DFT results

With r2SCAN, we obtain for AuPdFe₂ [#123] an average Bader volume per Fe atom of 11.2 Å3, an average Bader volume per Pd atom of 16.1 Å3 and an average Bader volume per Au atom of 18.6 Å3.
Calculations on In₃ZnY₂ [#25] with r2SCAN yield an average Bader volume per Y atom of 18.1 Å3, an average Bader volume per Zn atom of 21.9 Å3 and an average Bader volume per In atom of 28.4 Å3.
With r2SCAN+rVV10, we obtain for Bi3Se4 [Cmmm] an average Bader volume per Bi atom of 25.0 Å3 and an average Bader volume per Se atom of 33.4 Å3.
With r2SCAN, we obtain for InTl₂NaF₆ [#225] an average Bader volume per Na atom of 7.6 Å3, an average Bader volume per Tl atom of 27.6 Å3, an average Bader volume per In atom of 10.7 Å3 and an average Bader volume per F atom of 14.7 Å3.
Calculations on Zn₈Cu₆Ge [#148] with r2SCAN yield an average Bader volume per Cu atom of 13.3 Å3, an average Bader volume per Zn atom of 14.5 Å3 and an average Bader volume per Ge atom of 16.9 Å3.
Calculations on AlPbCl₅ [#15] with r2SCAN+rVV10 yield an average Bader volume per Pb atom of 24.8 Å3, an average Bader volume per Al atom of 4.6 Å3 and an average Bader volume per Cl atom of 35.8 Å3.
With r2SCAN, we obtain for AgPd₃ [#65] an average Bader volume per Pd atom of 15.6 Å3 and an average Bader volume per Ag atom of 14.9 Å3.
Calculations on GaAuBa₂ [#11] with r2SCAN yield an average Bader volume per Ba atom of 32.7 Å3, an average Bader volume per Au atom of 38.1 Å3 and an average Bader volume per Ga atom of 34.0 Å3.
Calculations on SnGeP₂O₈ [#12] with r2SCAN yield an average Bader volume per Sn atom of 20.2 Å3, an average Bader volume per Ge atom of 5.7 Å3, an average Bader volume per P atom of 2.8 Å3 and an average Bader volume per O atom of 14.3 Å3.
With r2SCAN, we obtain for ZrAc₂P₂N₆ [#166] an average Bader volume per Ac atom of 22.3 Å3, an average Bader volume per Zr atom of 10.1 Å3, an average Bader volume per P atom of 5.3 Å3 and an average Bader volume per N atom of 15.0 Å3.
With r2SCAN, we obtain for Al₃CrHf₃Ge₂ [#189] an average Bader volume per Hf atom of 15.6 Å3, an average Bader volume per Cr atom of 21.7 Å3, an average Bader volume per Al atom of 11.0 Å3 and an average Bader volume per Ge atom of 25.4 Å3.
With r2SCAN, we obtain for Nb₄CoS₈ [#194] an average Bader volume per Co atom of 10.4 Å3, an average Bader volume per Nb atom of 12.9 Å3 and an average Bader volume per S atom of 21.3 Å3.
Calculations on ScBi₂Li₃S₆ [#12] with r2SCAN yield an average Bader volume per Li atom of 4.0 Å3, an average Bader volume per Bi atom of 20.8 Å3, an average Bader volume per Sc atom of 10.3 Å3 and an average Bader volume per S atom of 30.2 Å3.
Calculations on C₇H₄Ag₃O₅P [#14] with r2SCAN+rVV10 yield an average Bader volume per Ag atom of 17.9 Å3, an average Bader volume per H atom of 5.5 Å3, an average Bader volume per C atom of 9.9 Å3, an average Bader volume per P atom of 3.4 Å3 and an average Bader volume per O atom of 13.9 Å3.
Calculations on MnCa₂NaCl₈ [#10] with r2SCAN+U+rVV10 yield an average Bader volume per Na atom of 9.3 Å3, an average Bader volume per Ca atom of 13.2 Å3, an average Bader volume per Mn atom of 9.7 Å3 and an average Bader volume per Cl atom of 32.1 Å3.
With r2SCAN, we obtain for Au₂Ca₂Sr [#127] an average Bader volume per Sr atom of 27.5 Å3, an average Bader volume per Ca atom of 16.2 Å3 and an average Bader volume per Au atom of 41.6 Å3.
Calculations on Tl₆SeS₂ [#157] with r2SCAN+rVV10 yield an average Bader volume per Tl atom of 29.9 Å3, an average Bader volume per Se atom of 31.6 Å3 and an average Bader volume per S atom of 27.2 Å3.
With r2SCAN, we obtain for Sn₃Ir₂CoSc₃ [#189] an average Bader volume per Sc atom of 10.6 Å3, an average Bader volume per Co atom of 15.7 Å3, an average Bader volume per Ir atom of 25.6 Å3 and an average Bader volume per Sn atom of 21.3 Å3.
Calculations on Zn₂Ag₄MgBa [#166] with r2SCAN yield an average Bader volume per Ba atom of 30.2 Å3, an average Bader volume per Mg atom of 6.1 Å3, an average Bader volume per Ag atom of 25.0 Å3 and an average Bader volume per Zn atom of 17.8 Å3.
With r2SCAN+rVV10, we obtain for C22H28N2O2S2 [C2] an average Bader volume per C atom of 9.6 Å3, an average Bader volume per H atom of 6.6 Å3, an average Bader volume per O atom of 14.9 Å3, an average Bader volume per N atom of 10.8 Å3 and an average Bader volume per S atom of 26.5 Å3.
Calculations on GaZnHf₂ [#38] with r2SCAN yield an average Bader volume per Hf atom of 16.9 Å3, an average Bader volume per Zn atom of 18.6 Å3 and an average Bader volume per Ga atom of 20.4 Å3.
With r2SCAN, we obtain for NpLiK₂S₄ [#10] an average Bader volume per K atom of 20.9 Å3, an average Bader volume per Li atom of 4.1 Å3, an average Bader volume per Np atom of 18.5 Å3 and an average Bader volume per S atom of 33.3 Å3.
With r2SCAN, we obtain for Ca₃CoC₃N₃ [#176] an average Bader volume per Ca atom of 13.4 Å3, an average Bader volume per Co atom of 19.3 Å3, an average Bader volume per C atom of 11.6 Å3 and an average Bader volume per N atom of 19.0 Å3.
Calculations on Ca₂Ga₂SiO₈H₂ [#121] with r2SCAN yield an average Bader volume per Ca atom of 11.9 Å3, an average Bader volume per Ga atom of 8.9 Å3, an average Bader volume per H atom of 2.2 Å3, an average Bader volume per Si atom of 2.8 Å3 and an average Bader volume per O atom of 16.1 Å3.